First-principles data

DFT-r2SCAN predicts that orthorhombic Y2CuHfO6 [#26] has an average volume per atom of 13 Å3/atom. DFT-r2SCAN gives cubic YFe4Al [#216] an Im ε_inter at ħω = 0.5 eV of 123, an Im ε_inter at ħω = 0.75 eV of 92, an Im ε_inter at ħω = 1 eV of 34, an Im ε_inter at ħω = 1.25 eV of 22, an Im ε_inter at ħω = 1.5 eV of 21 and an Im ε_inter at ħω = 2 eV of 19. DFT-r2SCAN gives orthorhombic Y2Ir3Si4 [#64] an Y 4d projected DOS at the Fermi level (states/eV per Y atom) of 0.47, an Ir 5d projected DOS at the Fermi level (states/eV per Ir atom) of 0.42 and a Si 3p projected DOS at the Fermi level (states/eV per Si atom) of 0.25. DFT-r2SCAN gives Lu2Sn2O7 [Fd-3m] a Frohlich constant for electrons of 1.85, an e⁻ polaron binding energy of 107 meV, an electron polaron effective mass of 0.47 mₑ, a hole–LO-phonon Fröhlich coupling α_h of 4.14, a polaron binding energy for holes of 247 meV and a hole polaron effective mass of 5.6 mₑ. DFT-r2SCAN gives Ca4Pu3RuN8 [R-3m] an electronic density of states at the Fermi level N(E_F) of 0.24 per eV per atom. DFT-HSE06 predicts that orthorhombic TiIr [#63] has a Debye temperature (elastic) of 380.1 K. DFT-r2SCAN predicts that orthorhombic Hf2Mo [#63] (uniaxial strain ∥ [010]: +1%) has a frequency of the lowest Γ-point optical mode (negative values denote imaginary frequencies) of 73.47 cm^-1. DFT-r2SCAN gives monoclinic Ba3Sr4Mg2 [#12] a bulk modulus K of 12 GPa. DFT-r2SCAN predicts that monoclinic AgBO2 [#9] has a pressure derivative of the band gap of 233 meV/GPa, a computed volumetric deformation potential of the energy gap of -2.45 eV, a computed dE_g^dir/d ln V of -1.77 eV and a bulk modulus of 10.5 GPa. DFT-r2SCAN gives rhombohedral BaPtAuIn [#160] a ρλ along the worst axis of 39.9 ×10⁻¹⁶ Ω m². DFT-r2SCAN gives tetragonal LiAlS2 [#122] a frequency of the lowest Γ-point optical mode (negative values denote imaginary frequencies) of 139.3 cm^-1, a mean electronic dielectric constant ε_∞ of 3.997, a directionally averaged long-wavelength refractive index of 1.999 and a double refraction (n_e − n_o) of 0.032. HSE03 gives orthorhombic CaTi2In2Ga2 [#44] an average volume per atom of 20 Å3/atom. r²SCAN+rVV10 gives monoclinic C12H8CdCl2N2 [#15] a nearest-neighbour H–C distance of 1.08 Å, a nearest-neighbour N–C distance of 1.32 Å, a minimum C–C interatomic distance of 1.36 Å, a nearest-neighbour N–Cd distance of 2.36 Å and a nearest-neighbour Cd–Cl distance of 2.57 Å. HSE06+D3(BJ) gives rhombohedral Ga5N4 [#166] a DOS within ~0.2 eV of E_F of 0.041 states/eV per atom. Measurements on Al2S3 (α, P61) find a band gap of 4.1 eV (300 K). DFT-HSE06 gives monoclinic Al2S3 [#9] a computed energy gap of 4.0 eV. DFT-PBEsol gives monoclinic CuWSe4 [#13] a frequency of the lowest Γ-point optical mode (negative values denote imaginary frequencies) of -78.30 cm^-1.